Computed values

Al-Cu compound AlCu (space group R-3m, rhombohedral), at the lattice parameters of PtCu; LDA; near-Fermi-level density of states (DOS, window half-width ≈ 0.2 eV): 0.317 states/eV per atom; mean carrier speed at the Fermi energy: 8.836 10⁵ m/s; orientationally averaged unscreened plasma frequency: 7.914 eV; basal-plane Drude plasma energy ħω_p: 8.194 eV; ω_p ∥ c: 7.324 eV; bulk resistivity × MFP, directional mean: 8.119 10⁻¹⁶ Ω m²
C49 HfSi2 (space group Cmcm); GGA-PBE; calculated density: 7.92 g/cm^3; decomposition energy ΔE_d (compound minus competing phases): -20 meV per atom; cohesion energy: 5.74 eV atom⁻¹; density of states at the Fermi level: 0.24 per eV per atom [experiment: density 8030 kg/m³ (C49)]